monoclinic K2Co(CO3)2·4H2O in P21/c was studied in r2SCAN+U+rVV10, where its CV,m at 50 K equals 64 J/(mol K), its CV,m at 100 K equals 150 J/(mol K), its CV,m at 200 K equals 239 J/(mol K), its CV,m at 298 K equals 299 J/(mol K), its CV,m at 600 K equals 409 J/(mol K) and its CV,m at 1000 K equals 478 J/(mol K).
Within r2SCAN, B2 RbF is found to have a CV,m at 50 K of 20.4 J/(mol K), a CV,m at 100 K of 37.0 J/(mol K), a CV,m at 200 K of 46.0 J/(mol K), a CV,m at 298 K of 48.0 J/(mol K), a CV,m at 600 K of 49.4 J/(mol K) and a CV,m at 1000 K of 49.8 J/(mol K). When RbF (Fm-3m) is measured, the heat capacity is 50.6 J/(mol K) (298.15 K).
Cu2NiO4 in C2/c was studied in r2SCAN+U, where its CV,m at 50 K equals 14.7 J/(mol K), its CV,m at 100 K equals 49.0 J/(mol K), its CV,m at 200 K equals 101.5 J/(mol K), its CV,m at 298 K equals 130.9 J/(mol K), its CV,m at 600 K equals 161.0 J/(mol K) and its CV,m at 1000 K equals 169.4 J/(mol K).
Within r2SCAN, FeB-type LaSi in Pnma is found to have a CV,m at 50 K of 15.4 J/(mol K), a CV,m at 100 K of 31.6 J/(mol K), a CV,m at 200 K of 43.6 J/(mol K), a CV,m at 298 K of 46.8 J/(mol K), a CV,m at 600 K of 49.0 J/(mol K) and a CV,m at 1000 K of 49.6 J/(mol K).
tetragonal Ba2Cu2CoO2S2 in I4/mmm was studied in r2SCAN, where its CV,m at 50 K equals 70.2 J/(mol K), its CV,m at 100 K equals 135.0 J/(mol K), its CV,m at 200 K equals 189.0 J/(mol K), its CV,m at 298 K equals 206.1 J/(mol K), its CV,m at 600 K equals 219.6 J/(mol K) and its CV,m at 1000 K equals 222.3 J/(mol K).
spodiosite-type Ca2(PO4)Cl was studied in r2SCAN, where its CV,m at 50 K equals 23.2 J/(mol K), its CV,m at 100 K equals 70.4 J/(mol K), its CV,m at 200 K equals 120.8 J/(mol K), its CV,m at 298 K equals 146.4 J/(mol K), its CV,m at 600 K equals 179.2 J/(mol K) and its CV,m at 1000 K equals 191.2 J/(mol K).
Within r2SCAN, antifluorite Li2Te is found to have a CV,m at 50 K of 18.0 J/(mol K), a CV,m at 100 K of 37.5 J/(mol K), a CV,m at 200 K of 60.0 J/(mol K), a CV,m at 298 K of 67.5 J/(mol K), a CV,m at 600 K of 72.9 J/(mol K) and a CV,m at 1000 K of 74.1 J/(mol K).
monoclinic MgPSeS2 in C2/m was studied in r2SCAN+rVV10, where its CV,m at 50 K equals 23.0 J/(mol K), its CV,m at 100 K equals 57.5 J/(mol K), its CV,m at 200 K equals 93.0 J/(mol K), its CV,m at 298 K equals 107.5 J/(mol K), its CV,m at 600 K equals 119.5 J/(mol K) and its CV,m at 1000 K equals 123.0 J/(mol K).
Within r2SCAN, orthorhombic SrCuCrS3 in Cmcm is found to have a CV,m at 50 K of 34.8 J/(mol K), a CV,m at 100 K of 83.4 J/(mol K), a CV,m at 200 K of 125.4 J/(mol K), a CV,m at 298 K of 138.0 J/(mol K), a CV,m at 600 K of 146.4 J/(mol K) and a CV,m at 1000 K of 148.8 J/(mol K).
Within r2SCAN+rVV10, Mg2Al2Te2Se3 in P-3m1 is found to have a CV,m at 50 K of 73.8 J/(mol K), a CV,m at 100 K of 138.6 J/(mol K), a CV,m at 200 K of 190.8 J/(mol K), a CV,m at 298 K of 207.9 J/(mol K), a CV,m at 600 K of 219.6 J/(mol K) and a CV,m at 1000 K of 223.2 J/(mol K).
trigonal Sr2CaBi2 in P-3m1 was studied in r2SCAN+rVV10, where its CV,m at 50 K equals 72.0 J/(mol K), its CV,m at 100 K equals 106.0 J/(mol K), its CV,m at 200 K equals 119.5 J/(mol K), its CV,m at 298 K equals 122.5 J/(mol K), its CV,m at 600 K equals 124.0 J/(mol K) and its CV,m at 1000 K equals 124.5 J/(mol K).
Within r2SCAN+rVV10, orthorhombic K2CoS2 in Ibam is found to have a CV,m at 50 K of 40.0 J/(mol K), a CV,m at 100 K of 81.0 J/(mol K), a CV,m at 200 K of 109.5 J/(mol K), a CV,m at 298 K of 117.0 J/(mol K), a CV,m at 600 K of 123.0 J/(mol K) and a CV,m at 1000 K of 124.0 J/(mol K).
Within r2SCAN, rhombohedral Y2CSe in R-3m is found to have a CV,m at 50 K of 20.8 J/(mol K), a CV,m at 100 K of 53.6 J/(mol K), a CV,m at 200 K of 80.8 J/(mol K), a CV,m at 298 K of 90.0 J/(mol K), a CV,m at 600 K of 97.2 J/(mol K) and a CV,m at 1000 K of 98.8 J/(mol K).
Ti2Nb2C3 in C2/m was studied in r2SCAN, where its CV,m at 50 K equals 9.8 J/(mol K), its CV,m at 100 K equals 42.7 J/(mol K), its CV,m at 200 K equals 95.9 J/(mol K), its CV,m at 298 K equals 126.7 J/(mol K), its CV,m at 600 K equals 159.6 J/(mol K) and its CV,m at 1000 K equals 168.7 J/(mol K).
Within r2SCAN+U, tetragonal CrVAsO6 in P42nm is found to have a CV,m at 50 K of 7.2 J/(mol K), a CV,m at 100 K of 39.6 J/(mol K), a CV,m at 200 K of 110.7 J/(mol K), a CV,m at 298 K of 153.9 J/(mol K), a CV,m at 600 K of 202.5 J/(mol K) and a CV,m at 1000 K of 216.0 J/(mol K).
Within r2SCAN, rhombohedral In3O3N in R-3m is found to have a CV,m at 50 K of 25.2 J/(mol K), a CV,m at 100 K of 61.6 J/(mol K), a CV,m at 200 K of 113.4 J/(mol K), a CV,m at 298 K of 139.3 J/(mol K), a CV,m at 600 K of 163.8 J/(mol K) and a CV,m at 1000 K of 170.8 J/(mol K).
Within r2SCAN+U, orthorhombic PbNi(SeO3)2 in Cmc21 is found to have a CV,m at 50 K of 50 J/(mol K), a CV,m at 100 K of 103 J/(mol K), a CV,m at 200 K of 164 J/(mol K), a CV,m at 298 K of 196 J/(mol K), a CV,m at 600 K of 232 J/(mol K) and a CV,m at 1000 K of 243 J/(mol K).
hexagonal WRh3 in P63/mmc was studied in r2SCAN, where its CV,m at 50 K equals 22.0 J/(mol K), its CV,m at 100 K equals 61.2 J/(mol K), its CV,m at 200 K equals 87.2 J/(mol K), its CV,m at 298 K equals 94.0 J/(mol K), its CV,m at 600 K equals 98.4 J/(mol K) and its CV,m at 1000 K equals 99.2 J/(mol K).
Within r2SCAN, cubic CuZnCr4Se8 in F-43m is found to have a CV,m at 50 K of 91 J/(mol K), a CV,m at 100 K of 214 J/(mol K), a CV,m at 200 K of 304 J/(mol K), a CV,m at 298 K of 328 J/(mol K), a CV,m at 600 K of 343 J/(mol K) and a CV,m at 1000 K of 347 J/(mol K).
Co10Ge3O16 in R-3m was studied in r2SCAN+U, where its CV,m at 50 K equals 58 J/(mol K), its CV,m at 100 K equals 212 J/(mol K), its CV,m at 200 K equals 444 J/(mol K), its CV,m at 298 K equals 563 J/(mol K), its CV,m at 600 K equals 676 J/(mol K) and its CV,m at 1000 K equals 705 J/(mol K).
triclinic MgGa2TeSe3 in P1 was studied in r2SCAN+rVV10, where its CV,m at 50 K equals 60.2 J/(mol K), its CV,m at 100 K equals 112.7 J/(mol K), its CV,m at 200 K equals 152.6 J/(mol K), its CV,m at 298 K equals 163.8 J/(mol K), its CV,m at 600 K equals 172.2 J/(mol K) and its CV,m at 1000 K equals 173.6 J/(mol K).
tetragonal Lu2Si2O7 in P43212 was studied in r2SCAN, where its CV,m at 50 K equals 28 J/(mol K), its CV,m at 100 K equals 75 J/(mol K), its CV,m at 200 K equals 145 J/(mol K), its CV,m at 298 K equals 187 J/(mol K), its CV,m at 600 K equals 242 J/(mol K) and its CV,m at 1000 K equals 262 J/(mol K).
quadruple perovskite TmCu3Fe4O12 was studied in r2SCAN+U, where its CV,m at 50 K equals 50 J/(mol K), its CV,m at 100 K equals 144 J/(mol K), its CV,m at 200 K equals 296 J/(mol K), its CV,m at 298 K equals 380 J/(mol K), its CV,m at 600 K equals 462 J/(mol K) and its CV,m at 1000 K equals 486 J/(mol K).
Within r2SCAN, orthorhombic NbNiGe in Pnma is found to have a CV,m at 50 K of 15.0 J/(mol K), a CV,m at 100 K of 41.4 J/(mol K), a CV,m at 200 K of 63.0 J/(mol K), a CV,m at 298 K of 69.0 J/(mol K), a CV,m at 600 K of 73.2 J/(mol K) and a CV,m at 1000 K of 74.4 J/(mol K).